DFT results

* LuPO₄ (P4/nbm, tetragonal): hybrid DFT (HSE06) unit cell volume (12 atoms) 125.8 Å³, volume per atom 10.49 Å³
* CoAu₅ (Cmmm, orthorhombic): DFT-PBEsol (remark: not the ground state) cell volume V (12 atoms) 192.8 Å³
* Li₃Fe₃PdO₈ (R3̄m, rhombohedral): PET-OMat-S (machine-learned potential) unit cell volume (hexagonal axes) 459.8 Å³, number of atoms in the cell 45
* MgPt₂Si₂ (P4/nmm, tetragonal): DFT (r2SCAN) volume of the conventional unit cell (Z = 2) 161.7 Å³
* MgV₃O₇ (Pnma, orthorhombic): r2SCAN+U conventional cell volume 526.7 Å³, number of atoms in the cell 44, volume per atom 11.97 Å³
* rhombohedral perovskite BiAlO₃: hybrid DFT (HSE06) unit cell volume (hexagonal axes, Z = 6) 333.0 Å³
* YZrFeGe2 (C2/m): MACE-MPA-0 (machine-learned potential) unit cell volume 370.0 Å³, number of atoms in the cell 20
* Heusler Ni₂ZnGe: DFT (LDA) unit cell volume (16 atoms) 183.0 Å³